First-principles data

r2SCAN meta-GGA gives the RuPdP (110) surface (space group F-43m) (7.8 Å film) a surface energy of 1.65 J/m2.
r2SCAN meta-GGA gives the beta1-NiZn (001) surface (space group P4/mmm) (outermost layer a half layer of Zn, subsurface Ni) a surface energy of 2.11 J/m2.
r2SCAN meta-GGA predicts that the (10-10) surface of Sc4Rh2NiGa (space group R-3m) (6.5 Å film) has a surface energy of 1.64 J/m2.
r2SCAN meta-GGA predicts that the double perovskite Cs2NaInF6 (111) surface has a surface energy of 0.41 J/m2.